First-principles data

- amorphous Tm0.8Ta0.2O1.7–4H-SiC interface: r2SCAN meta-GGA (remark: a learned potential made the glass) density of the dielectric 9.085 g/cm3, high-frequency dielectric constant of the insulator 3.958